Simulation summary

Within r2SCAN with HSE06 band edges, a Cu interstitial (Cuᵢ) in ZrF₄ (zirconium tetrafluoride) in P2₁/c, #14 (optimal growth conditions for forming the defect) (remark: further charges may be stable) is found to have a formation energy E_f of the defect with charge +3 for a Fermi level at the top of the valence band of -7.98 eV, a formation energy E_f of the defect with charge +2 for a Fermi level at the top of the valence band of -7.20 eV, a formation energy E_f of the defect with charge +1 for a Fermi level at the top of the valence band of -2.98 eV, a formation energy E_f of the defect with charge 0 for a Fermi level at the top of the valence band of 3.49 eV and a formation energy E_f of the defect with charge -1 for a Fermi level at the top of the valence band of 11.52 eV. Sr at the Ag position (Sr_{Ag}) in Ag₄K₂S₃ in C2/m, #12 (Wyckoff position 4i (0.48, 0, 0.87), at the chemical potential limit that most favours the defect) was studied in r2SCAN with HSE06 band edges, where its formation energy E_f of the defect with charge +1 for a Fermi level at the top of the valence band equals 1.02 eV and its formation energy E_f of the defect with charge 0 for a Fermi level at the top of the valence band equals 1.88 eV. Si vacancy in Ca2SiB2O7 in P-421m (in the growth that favours it most) was studied in r2SCAN with HSE06 band edges (remark: further charges may be stable), where its formation energy E_f of the defect with charge +2 for a Fermi level at the top of the valence band equals 2.62 eV, its formation energy E_f of the defect with charge +1 for a Fermi level at the top of the valence band equals 3.91 eV, its formation energy E_f of the defect with charge 0 for a Fermi level at the top of the valence band equals 5.84 eV, its formation energy E_f of the defect with charge -1 for a Fermi level at the top of the valence band equals 8.27 eV, its formation energy E_f of the defect with charge -2 for a Fermi level at the top of the valence band equals 10.96 eV and its formation energy E_f of the defect with charge -3 for a Fermi level at the top of the valence band equals 14.79 eV. Within r2SCAN with HSE06 band edges, a Ga antisite on the Al site (Ga_{Al}) in Al₂GaN₃ in Cc, #9 (at (0, 0.25, 0.5) on Wyckoff site 4a, growth optimized to form this defect) is found to have a formation energy E_f of the defect with charge 0 for a Fermi level at the top of the valence band of 0.05 eV. Re at the W position (Re_{W}) in MoSe₁₆W₇ in P6̄m2, #187 (3k site at (0.83, 0.17, 0.5), growth conditions most favorable to the defect) was studied in r2SCAN+rVV10 with HSE06 band edges, where its formation energy E_f of the defect with charge +1 for a Fermi level at the top of the valence band equals 0.03 eV, its formation energy E_f of the defect with charge 0 for a Fermi level at the top of the valence band equals 0.97 eV and its formation energy E_f of the defect with charge -1 for a Fermi level at the top of the valence band equals 2.34 eV. A Zn interstitial (Znᵢ) in MgO₈Zn₇ in P3m1, #156 (optimal growth conditions for forming the defect) was studied in r2SCAN with HSE06 band edges (remark: further charges may be stable), where its formation energy E_f of the defect with charge 0 for a Fermi level at the top of the valence band equals 3.50 eV. Within r2SCAN+rVV10 with HSE06 band edges, an As antisite on the Al site (As_{Al}) in AlAs₈In₇ in F4̄3m, #216 (optimal growth conditions for forming the defect) (remark: further charges may be stable) is found to have a formation energy E_f of the defect with charge +2 for a Fermi level at the top of the valence band of 0.69 eV, a formation energy E_f of the defect with charge +1 for a Fermi level at the top of the valence band of 0.76 eV and a formation energy E_f of the defect with charge 0 for a Fermi level at the top of the valence band of 1.15 eV. Within r2SCAN with HSE06 band edges, Mg on Ga's site in CuZn2GaS4 in I-42m (in the growth that favours it most) is found to have a formation energy E_f of the defect with charge 0 for a Fermi level at the top of the valence band of 1.31 eV and a formation energy E_f of the defect with charge -1 for a Fermi level at the top of the valence band of 1.42 eV. A H interstitial (Hᵢ) in stannite CuInSe₄Zn₂ (optimal growth conditions for forming the defect) was studied in r2SCAN with HSE06 band edges (remark: further charges may be stable), where its formation energy E_f of the defect with charge +1 for a Fermi level at the top of the valence band equals 0.92 eV, its formation energy E_f of the defect with charge 0 for a Fermi level at the top of the valence band equals 2.24 eV and its formation energy E_f of the defect with charge -1 for a Fermi level at the top of the valence band equals 3.37 eV. Within r2SCAN with HSE06 band edges, an O vacancy (V_{O}) in tetragonal perovskite strontium hafnate (at (0, 0, 0.25) on Wyckoff site 4a, growth optimized to form this defect) (remark: further charges may be stable; The perfect crystal gains by a distortion that a defect or a carrier set off in another calculation, so it is probably unstable at 0 K, and these numbers are for the undistorted form) is found to have a formation energy E_f of the defect with charge +2 for a Fermi level at the top of the valence band of -6.75 eV, a formation energy E_f of the defect with charge +1 for a Fermi level at the top of the valence band of -3.28 eV and a formation energy E_f of the defect with charge 0 for a Fermi level at the top of the valence band of 0.99 eV. Within r2SCAN+rVV10 with HSE06 band edges, F at the Te position (F_{Te}) in CuAlTe₂ (copper aluminum ditelluride) in I4̄2d, #122 (optimal growth conditions for forming the defect) is found to have a formation energy E_f of the defect with charge +1 for a Fermi level at the top of the valence band of 1.93 eV, a formation energy E_f of the defect with charge 0 for a Fermi level at the top of the valence band of 3.16 eV, a formation energy E_f of the defect with charge -1 for a Fermi level at the top of the valence band of 4.12 eV, a formation energy E_f of the defect with charge -2 for a Fermi level at the top of the valence band of 6.03 eV and a formation energy E_f of the defect with charge -3 for a Fermi level at the top of the valence band of 8.14 eV. Within r2SCAN with HSE06 band edges, a P antisite on the Ga site (P_{Ga}) in AlGaP₂ in P4̄m2, #115 (optimal growth conditions for forming the defect) is found to have a formation energy E_f of the defect with charge +2 for a Fermi level at the top of the valence band of -0.49 eV, a formation energy E_f of the defect with charge +1 for a Fermi level at the top of the valence band of 0.55 eV, a formation energy E_f of the defect with charge 0 for a Fermi level at the top of the valence band of 1.94 eV, a formation energy E_f of the defect with charge -1 for a Fermi level at the top of the valence band of 4.05 eV and a formation energy E_f of the defect with charge -2 for a Fermi level at the top of the valence band of 6.60 eV. Within r2SCAN with HSE06 band edges, vanadium at the Li position in BeLiP in P4/nmm, #129 (optimal growth conditions for forming the defect) is found to have a formation energy E_f of the defect with charge +2 for a Fermi level at the top of the valence band of 0.82 eV, a formation energy E_f of the defect with charge +1 for a Fermi level at the top of the valence band of 0.44 eV, a formation energy E_f of the defect with charge 0 for a Fermi level at the top of the valence band of 1.58 eV and a formation energy E_f of the defect with charge -1 for a Fermi level at the top of the valence band of 3.70 eV. Within r2SCAN+rVV10 with HSE06 band edges, a Si vacancy (V_{Si}) in As₃GeSi₂ in C2/m, #12 (Wyckoff position 4i (0.26, 0, 0.71), at the chemical potential limit that most favours the defect) (remark: further charges may be stable) is found to have a formation energy E_f of the defect with charge +1 for a Fermi level at the top of the valence band of 2.50 eV, a formation energy E_f of the defect with charge 0 for a Fermi level at the top of the valence band of 1.94 eV, a formation energy E_f of the defect with charge -1 for a Fermi level at the top of the valence band of 2.47 eV and a formation energy E_f of the defect with charge -2 for a Fermi level at the top of the valence band of 3.30 eV. A Dy antisite on the Sr site (Dy_{Sr}) in DyNbO₆Sr₂ in P2₁/c, #14 (optimal growth conditions for forming the defect) was studied in r2SCAN with HSE06 band edges (remark: further charges may be stable), where its formation energy E_f of the defect with charge +1 for a Fermi level at the top of the valence band equals -3.36 eV and its formation energy E_f of the defect with charge 0 for a Fermi level at the top of the valence band equals 0.89 eV. Within r2SCAN with HSE06 band edges, In on Ag's site in AgIn5S8 in F-43m (in the growth that favours it most) (remark: further charges may be stable; Its formation energy is below zero at every Fermi level, so either the crystal takes up this defect in bulk, or a competing phase that would limit it isn't listed) is found to have a formation energy E_f of the defect with charge +2 for a Fermi level at the top of the valence band of -2.96 eV, a formation energy E_f of the defect with charge +1 for a Fermi level at the top of the valence band of -2.06 eV and a formation energy E_f of the defect with charge 0 for a Fermi level at the top of the valence band of -1.12 eV. Mn at the Sr position (Mn_{Sr}) in α-strontium cyanamide (optimal growth conditions for forming the defect) was studied in r2SCAN with HSE06 band edges (remark: further charges may be stable), where its formation energy E_f of the defect with charge 0 for a Fermi level at the top of the valence band equals 1.64 eV, its formation energy E_f of the defect with charge -1 for a Fermi level at the top of the valence band equals 6.45 eV, its formation energy E_f of the defect with charge -2 for a Fermi level at the top of the valence band equals 11.23 eV and its formation energy E_f of the defect with charge -3 for a Fermi level at the top of the valence band equals 16.34 eV. Within r2SCAN with HSE06 band edges, an Au interstitial (Auᵢ) in HfO₂ (hafnium oxide) in Pca2₁, #29 (optimal growth conditions for forming the defect) (remark: further charges may be stable) is found to have a formation energy E_f of the defect with charge +4 for a Fermi level at the top of the valence band of 0.69 eV, a formation energy E_f of the defect with charge +3 for a Fermi level at the top of the valence band of 1.08 eV, a formation energy E_f of the defect with charge +2 for a Fermi level at the top of the valence band of 2.71 eV, a formation energy E_f of the defect with charge +1 for a Fermi level at the top of the valence band of 4.33 eV, a formation energy E_f of the defect with charge 0 for a Fermi level at the top of the valence band of 7.88 eV and a formation energy E_f of the defect with charge -1 for a Fermi level at the top of the valence band of 10.89 eV. Within r2SCAN with HSE06 band edges, a S antisite on the Cd site (S_{Cd}) in zinc-blende cadmium sulfide (optimal growth conditions for forming the defect) (remark: further charges may be stable) is found to have a formation energy E_f of the defect with charge +2 for a Fermi level at the top of the valence band of 1.10 eV, a formation energy E_f of the defect with charge +1 for a Fermi level at the top of the valence band of 1.34 eV and a formation energy E_f of the defect with charge 0 for a Fermi level at the top of the valence band of 2.17 eV. Within r2SCAN+rVV10 with HSE06 band edges, a N interstitial (Nᵢ) in zinc-blende indium phosphide (optimal growth conditions for forming the defect) is found to have a formation energy E_f of the defect with charge +1 for a Fermi level at the top of the valence band of 2.85 eV, a formation energy E_f of the defect with charge 0 for a Fermi level at the top of the valence band of 3.49 eV and a formation energy E_f of the defect with charge -1 for a Fermi level at the top of the valence band of 4.74 eV. Within r2SCAN+rVV10 with HSE06 band edges, a S antisite on the Se site (S_{Se}) in As₂SSe₂ in C2/m, #12 (Wyckoff position 4i (0.27, 0, 0.33), at the chemical potential limit that most favours the defect) is found to have a formation energy E_f of the defect with charge +2 for a Fermi level at the top of the valence band of 0.70 eV, a formation energy E_f of the defect with charge 0 for a Fermi level at the top of the valence band of 0.10 eV, a formation energy E_f of the defect with charge -1 for a Fermi level at the top of the valence band of 1.22 eV and a formation energy E_f of the defect with charge -2 for a Fermi level at the top of the valence band of 1.62 eV. Interstitial Ta in T-YTaO4 in I41/a (in the growth that favours it most) was studied in r2SCAN with HSE06 band edges (remark: further charges may be stable), where its formation energy E_f of the defect with charge -1 for a Fermi level at the top of the valence band equals 10.10 eV. Br on Se's site in BaGa2Se4 in Cccm (site 8l at 0.24 0.91 0, in the growth that favours it most) was studied in r2SCAN+rVV10 with HSE06 band edges, where its formation energy E_f of the defect with charge +1 for a Fermi level at the top of the valence band equals -0.51 eV and its formation energy E_f of the defect with charge -1 for a Fermi level at the top of the valence band equals 4.36 eV. Within r2SCAN+rVV10 with HSE06 band edges, a N vacancy (V_{N}) in CuC₂N₃ (copper(I) dicyanamide) in Cmcm, #63 (Wyckoff 4c, x = 0, y = 0.28, z = 0.25, at equilibrium with the competing phases the host would decompose into) is found to have a formation energy E_f of the defect with charge +1 for a Fermi level at the top of the valence band of 0.52 eV, a formation energy E_f of the defect with charge 0 for a Fermi level at the top of the valence band of 2.30 eV and a formation energy E_f of the defect with charge -1 for a Fermi level at the top of the valence band of 4.78 eV. Er on Cu's site in Cu2HfTe2Se in C2/m (site 4i at 0.05 0 0.16, in the growth that favours it most) was studied in r2SCAN with HSE06 band edges (remark: further charges may be stable), where its formation energy E_f of the defect with charge +2 for a Fermi level at the top of the valence band equals 1.35 eV. Y on Sr's site in Sr(NO3)2 in Pa-3 (in equilibrium with the phases into which the crystal would decompose) was studied in r2SCAN with HSE06 band edges, where its formation energy E_f of the defect with charge +1 for a Fermi level at the top of the valence band equals -0.30 eV, its formation energy E_f of the defect with charge 0 for a Fermi level at the top of the valence band equals 3.92 eV and its formation energy E_f of the defect with charge -1 for a Fermi level at the top of the valence band equals 8.76 eV. Within r2SCAN+rVV10 with HSE06 band edges, a Te antisite on the P site (Te_{P}) in CuIn₃P₂Te₂ in P4̄m2, #115 (optimal growth conditions for forming the defect) is found to have a formation energy E_f of the defect with charge +1 for a Fermi level at the top of the valence band of 0.04 eV and a formation energy E_f of the defect with charge 0 for a Fermi level at the top of the valence band of 0.84 eV. Bi vacancy in AgBi2Se3Cl in P21/m (site 2e at 0.19 0.25 0.93, in the growth that favours it most) was studied in r2SCAN+rVV10 with HSE06 band edges, where its formation energy E_f of the defect with charge +1 for a Fermi level at the top of the valence band equals 1.18 eV, its formation energy E_f of the defect with charge -1 for a Fermi level at the top of the valence band equals 2.19 eV and its formation energy E_f of the defect with charge -3 for a Fermi level at the top of the valence band equals 2.86 eV. Al on Mg's site in Mg2BrCl3 in R-3m (site 9e at 0.5 0 0, in the growth that favours it most) was studied in r2SCAN+rVV10 with HSE06 band edges, where its formation energy E_f of the defect with charge +1 for a Fermi level at the top of the valence band equals -3.04 eV, its formation energy E_f of the defect with charge 0 for a Fermi level at the top of the valence band equals 1.86 eV and its formation energy E_f of the defect with charge -1 for a Fermi level at the top of the valence band equals 6.87 eV. Ge vacancy in SrGeTeO6 in P312 (in the growth that favours it most) was studied in r2SCAN with HSE06 band edges, where its formation energy E_f of the defect with charge +2 for a Fermi level at the top of the valence band equals 4.88 eV, its formation energy E_f of the defect with charge +1 for a Fermi level at the top of the valence band equals 5.08 eV, its formation energy E_f of the defect with charge 0 for a Fermi level at the top of the valence band equals 6.85 eV, its formation energy E_f of the defect with charge -1 for a Fermi level at the top of the valence band equals 9.62 eV, its formation energy E_f of the defect with charge -2 for a Fermi level at the top of the valence band equals 12.68 eV and its formation energy E_f of the defect with charge -3 for a Fermi level at the top of the valence band equals 16.12 eV. Mg on Cu's site in Cu2In2Se3S in C2 (in the growth that favours it most) was studied in r2SCAN with HSE06 band edges (remark: further charges may be stable), where its formation energy E_f of the defect with charge +1 for a Fermi level at the top of the valence band equals -0.22 eV and its formation energy E_f of the defect with charge 0 for a Fermi level at the top of the valence band equals 0.65 eV. Within r2SCAN with HSE06 band edges, S at the F position (S_{F}) in F₅GaMg in C222₁, #20 (at (0.66, 0, 0) on Wyckoff site 4a, growth optimized to form this defect) (remark: further charges may be stable) is found to have a formation energy E_f of the defect with charge +3 for a Fermi level at the top of the valence band of -5.68 eV, a formation energy E_f of the defect with charge +2 for a Fermi level at the top of the valence band of -3.70 eV, a formation energy E_f of the defect with charge +1 for a Fermi level at the top of the valence band of -1.30 eV, a formation energy E_f of the defect with charge 0 for a Fermi level at the top of the valence band of 2.24 eV and a formation energy E_f of the defect with charge -1 for a Fermi level at the top of the valence band of 7.54 eV.